crystal, space group, method, remark, result
AlGaInP3, Imm2, DFT-PBE, -, volume of the unit cell (Z = 2) 271.0 Å³
MgRb2Br4, I4/mmm, r2SCAN+rVV10, -, volume of the unit cell 467.5 Å³; number of atoms in the cell 14
RbTlCl3, Fm-3m, r2SCAN+rVV10, -, volume of the unit cell (40 atoms) 1332 Å³; volume per atom 33.29 Å³
Ag3SeF2, Immm, HISS, doubtful: it relaxed to a cell whose proportions differ from the given one's by over 8%, volume of the unit cell (12 atoms) 203.6 Å³
fcc silver, -, DFT-PBEsol, -, volume of the unit cell (4 atoms) 66.55 Å³
Zn8S6SeTe, Cm, DFT-PBEsol, -, volume of the unit cell 659.4 Å³; number of formula units Z 2
ordered In0.6Al0.4As0.6Sb0.4, Imm2, DFT-PBEsol, -, volume of the unit cell 567.1 Å³; number of atoms in the cell 20
GeSc4STe6, P-3m1, DFT (LDA), -, volume of the unit cell (Z = 1) 312.1 Å³